Computed values

| Compound | Space group | System | Theory | Magnetic-ion share of the DMFT DOS at the gap edge where that share is smaller (0 if gapless or if a wide band sets the gap) [%] | Electronic heat capacity coefficient by DMFT [mJ/(mol K²)] |
|---|---|---|---|---|---|
| cubic Co2Cr3SiC | Fd-3m, No. 227 | double counting: fixed, bands: r2scan, kelvin: 600 | r2SCAN+DMFT at 600 K with a fixed double counting | 0.00 | 35 |